Simulation summary

| Formula | Symmetry | Theory | Remark | Result |
|---|---|---|---|---|
| BeSnAsP | #9 | DFT (r2SCAN) | signs depend on the cell's orientation | linear electro-optic coefficient r<sub>23</sub> 1.35 pm/V; linear electro-optic coefficient r<sub>13</sub> -1.25 pm/V; linear electro-optic coefficient r<sub>42</sub> 0.83 pm/V; linear electro-optic coefficient r<sub>51</sub> -0.78 pm/V; linear electro-optic coefficient r<sub>53</sub> 0.18 pm/V; linear electro-optic coefficient r<sub>11</sub> -0.10 pm/V |
| Zn<sub>7</sub>P<sub>10</sub> | #43 | DFT (r2SCAN) | signs depend on the cell's orientation | linear electro-optic coefficient r<sub>13</sub> -0.55 pm/V; linear electro-optic coefficient r<sub>51</sub> 0.38 pm/V; linear electro-optic coefficient r<sub>23</sub> 0.21 pm/V; linear electro-optic coefficient r<sub>33</sub> -0.19 pm/V; linear electro-optic coefficient r<sub>42</sub> -0.06 pm/V |